| Formula | Symmetry | Functional | Result |
|---|---|---|---|
| TiVO4 | #119 | r²SCAN | unit cell volume 133.1 Å³; number of atoms in the cell 12 |
| BaCeN2 | #129 | r²SCAN | unit cell volume (8 atoms) 167.1 Å³ |
| AuCuSn8 | C222 | SevenNet-l3i5 (machine-learned potential) | unit cell volume (20 atoms) 509.5 Å³; volume per atom 25.47 Å³ |
| TlAsTeO6 | #163 | r²SCAN | unit cell volume (18 atoms) 278.8 Å³; volume per atom 15.49 Å³ |
| Ta2Co | #140 | SevenNet-0 (machine-learned potential) | unit cell volume 187.4 Å³; number of formula units Z 4 |
| Nb4CrMn3 | P4/mmm | PET-OMat-S (machine-learned potential) | unit cell volume 116.9 Å³; number of atoms in the cell 8; volume per atom 14.61 Å³ |
| CdI2-type MnO2 | - | PBE+D3(BJ) | unit cell volume (Z = 1) 32.75 Å³ |
| Ca3Cu2O5 | #71 | MACE-MPA-0 (machine-learned potential) | unit cell volume 251.5 Å³; number of atoms in the cell 20 |
| Sc2Ru3Si | #194 | r²SCAN | unit cell volume (12 atoms) 190.0 Å³ |
| Cu3ScO6 | R-3m | r²SCAN | unit cell volume (hexagonal axes, Z = 3) 435.6 Å³ |
| Li3FeMoO5 | #2 | r²SCAN+U | unit cell volume 185.2 Å³; number of formula units Z 2 |
| PtGe | #216 | r²SCAN | unit cell volume 172.0 Å³; number of formula units Z 4 |
| WNb2S6 | #187 | BEEF-vdW | unit cell volume (9 atoms) 186.8 Å³ |
| Li4MoTc2O12 | #62 | r²SCAN | unit cell volume (Z = 4) 927.2 Å³ |
| HfIn2Ga | #119 | HSE06 | unit cell volume 164.5 Å³; number of atoms in the cell 8 |
| Cs4B6Sb11 | #146 | HSE06 | unit cell volume (hexagonal axes, 126 atoms) 4560 Å³; volume per atom 36.19 Å³ |
| NaBaP3O9 | #19 | revTPSS | unit cell volume 812.0 Å³; number of atoms in the cell 56 |
| K2YO6I | #225 | rVV10 | unit cell volume 575.8 Å³; number of formula units Z 4 |
| Ag2NiGeSe4 | #31 | PBEsol | unit cell volume (16 atoms) 366.1 Å³ |
| tetragonal SrTiO3 | - | PBEsol+U | unit cell volume 240.6 Å³; number of formula units Z 4 |
| Cs2Sn2O3 | #166 | HSE06 | unit cell volume (hexagonal axes, 21 atoms) 558.7 Å³; volume per atom 26.61 Å³ |
| GaAlWO6 | #163 | r²SCAN | unit cell volume 178.0 Å³; number of atoms in the cell 18 |
| γ-TiAl | #123 | r²SCAN+D3 | unit cell volume (2 atoms) 31.50 Å³; volume per atom 15.75 Å³ |
| W3Te2S4 | #8 | r²SCAN+D4 | unit cell volume 374.2 Å³; number of atoms in the cell 18 |
| InCuSnBi | #156 | r²SCAN | unit cell volume 100.5 Å³; number of atoms in the cell 4 |
| LiCu | #123 | PBE | unit cell volume (2 atoms) 26.03 Å³ |
| β-ZrSi | - | r²SCAN | unit cell volume 141.0 Å³; number of atoms in the cell 8 |
| rutile SnO2 | #136 | HSE06 | unit cell volume 72.33 Å³; number of formula units Z 2 |
| Mg2ZnSe2Te | I-4m2 | HSE06 | unit cell volume (Z = 2) 328.8 Å³; volume per atom 27.40 Å³ |
| Sc2IrCu | #225 | r²SCAN | unit cell volume 267.5 Å³; number of formula units Z 4; volume per atom 16.72 Å³ |
| HfPt4Se9Te | #156 | HSE06+D3(BJ) | unit cell volume 306.6 Å³; number of atoms in the cell 15; volume per atom 20.44 Å³ |
| SrCuInS3 | #11 | PBEsol | unit cell volume (Z = 2) 253.0 Å³; volume per atom 21.08 Å³ |